Calculated properties

* Cu6V2S4TeSe3 in Cm: r²SCAN unit-cell volume (32 atoms) 672.6 Å³, volume per atom 21.02 Å³
* Na2TlTaSe4 in #121: rev-vdW-DF2 unit-cell volume (Z = 2) 443.3 Å³
* Fe2Ir4ZnAl in #123: r²SCAN unit-cell volume (8 atoms) 108.0 Å³
* Zr3Cu3C in #227: r²SCAN unit-cell volume (112 atoms) 1707 Å³, volume per atom 15.24 Å³
* B4AsP3 in #8: GGA-PBEsol unit-cell volume (Z = 2) 192.3 Å³
* V2Mn3CoSn2 in #160: r2SCAN+rVV10 unit-cell volume (hexagonal axes, 24 atoms) 312.6 Å³, volume per atom 13.02 Å³
* Lu3Pb7 in #65: r²SCAN unit-cell volume (Z = 2) 552.8 Å³, volume per atom 27.64 Å³
* MgBeO2 in #26: GGA-PBEsol unit-cell volume 73.39 Å³, number of atoms in the cell 8